Computed values

| formula | symmetry | system | method | Sb isomer shift relative to InSb [mm/s] | quadrupole coupling eQV_zz at the Sb site [mm/s] | Vzz at the Sb nucleus [×10²¹ V/m²] | asymmetry parameter of the electric field gradient at Sb |
|---|---|---|---|---|---|---|---|
| BaPtSb | P63/mmc | 121Sb Mössbauer spectrum | r²SCAN+rVV10 | 1.49 | 6.94 | -15.8 | 0.00 |
| BaPd4SbAs2 | P4/mmm | 121Sb Mössbauer spectrum | r2SCAN | 1.36 | -2.23 | 5.09 | 0.00 |
| ordered Sn0.5Ge0.5Sb | #166 | 121Sb Mössbauer spectroscopy | r²SCAN+rVV10 | -1.60 | -0.21 | 0.47 | 0.00 |
| MgSb2Te4 | R-3m | 121Sb Mössbauer spectrum | r²SCAN+rVV10 | -6.49 | -0.23 | 0.53 | 0.00 |
| Tl2Al2Sb2O7 | #164 | 121Sb Mössbauer spectroscopy | r2SCAN | -1.10 | 14.91 | -34.0 | 0.00 |
| KCdSbCl6 | P312 | 121Sb Mössbauer spectrum | r²SCAN+rVV10 | -10.91 | -0.25 | 0.58 | 0.00 |
| Swarts reagent (SbF3) | #40 | 121Sb Mössbauer spectroscopy | r²SCAN+rVV10 | -7.00 | 15.69 | -35.8 | 0.03 |
| SbP3Se9 | #9 | 121Sb Mössbauer spectroscopy | r²SCAN+rVV10 | -5.22 | 7.92 | -18.1 | 0.24 |
| NH4SbO2 | P21/c | 121Sb Mössbauer spectrum | r²SCAN+rVV10 | -1.69 | 17.84 | -40.7 | 0.46 |
| NiPd2Sb2 | #72 | 121Sb Mössbauer spectroscopy | r2SCAN | -0.24 | 3.04 | -6.92 | 0.64 |